tetragonal Ba2K2OTe2 (No. 139) by HSE06 hybrid DFT → cell volume 477.3 Å³, number of atoms in the cell 14
orthorhombic AsHf3P (No. 63) by r2SCAN meta-GGA → cell volume 388.3 Å³, number of atoms in the cell 20
double perovskite InNbO6Sr2 (No. 14) by r²SCAN+D4 → cell volume 267.0 Å³, number of atoms in the cell 20, volume per atom 13.35 Å³
orthorhombic CdN2Si (No. 33) by GGA-PBEsol → cell volume 188.5 Å³, number of formula units Z 4
Pb3ZrRu2O9 (Cmmm) by GGA-PBEsol → cell volume 384.6 Å³, number of formula units Z 2
monoclinic CdKNaO2 (No. 15) by r2SCAN meta-GGA → cell volume (Z = 4) 343.0 Å³
cubic boron arsenide by AFQMC → cell volume 109.1 Å³, number of formula units Z 4
triclinic CoNi7Si8 (No. 2) by r2SCAN meta-GGA → cell volume 379.2 Å³, number of formula units Z 2
rhombohedral Br8Ca3Pu (No. 166) by r²SCAN+rVV10 → cell volume (hexagonal axes, 36 atoms) 1182 Å³
cubic zinc selenide by GGA-PBE → cell volume 187.8 Å³, number of atoms in the cell 8, volume per atom 23.47 Å³
tetragonal Cu2HfSn4Zr (No. 99) by GGA-PBEsol → cell volume 154.9 Å³, number of formula units Z 1, volume per atom 19.37 Å³
V2O5 (I213) by r²SCAN+U → cell volume (28 atoms) 818.7 Å³